MoWO4Cl4 in Pm was studied in SCAN+rVV10, where its mixing energy relative to WO2Cl2 and MoO2Cl2 in the Pmc21 structure equals 2.160 meV per atom.